compound	space group	method	remark	result
Fe2CoRh intermetallic	#225	GGA-PBE	-	unit cell volume 202.2 Å³; number of formula units Z 4
SnSi2O6	#5	rigid-ion Morse (force field)	-	volume of the unit cell 266.8 Å³; number of atoms in the cell 18
Y3Mg3PdCuAl	P-6	r2SCAN meta-GGA	-	unit-cell volume 200.5 Å³; number of formula units Z 1
La3NiAlS7 (lanthanum nickel aluminum sulfide)	#173	r2SCAN meta-GGA	-	volume of the unit cell 545.3 Å³; number of formula units Z 2
LuSb2O4Cl	P4/mmm	SCAN+rVV10	-	cell volume (Z = 1) 120.5 Å³; volume per atom 15.06 Å³
tin arsenide	#107	r2SCAN meta-GGA	-	volume of the unit cell 99.77 Å³; number of atoms in the cell 4; volume per atom 24.94 Å³
Co2Ag2Rh3 intermetallic	#8	HSEsol	doubtful: the cell isn't fully relaxed	unit cell volume (Z = 2) 196.9 Å³
TaRh6In5 intermetallic	#10	r2SCAN meta-GGA	-	volume of the unit cell 196.6 Å³; number of formula units Z 1
Ba3Sc2O5Te	#123	r2SCAN meta-GGA	-	volume of the conventional unit cell 209.8 Å³; number of atoms in the cell 11
Pb4CdTe5 (lead cadmium telluride)	#12	HSE06 hybrid DFT	-	unit cell volume 663.8 Å³; number of atoms in the cell 20
CsPrTe2 (cesium praseodymium telluride)	#166	GGA-PBE	-	unit cell volume (hexagonal axes, 12 atoms) 516.0 Å³
Ba3IrO5 (barium iridium oxide)	#71	r2SCAN meta-GGA	-	cell volume V (Z = 2) 300.1 Å³